## RbScSiSe4 [P21/m]
r²SCAN+rVV10 results
shortest Si–Se bond length: 2.23 Å
shortest Sc–Se bond length: 2.68 Å
shortest Rb–Se bond length: 3.26 Å